Calculations on strontium orthogermanate [#70] (+0.8% axial strain in the [100] direction) with DFT (r2SCAN) yield a longest distance from O to its first shell of neighbours of 1.772 Å and a mean transverse strain of -0.214 %.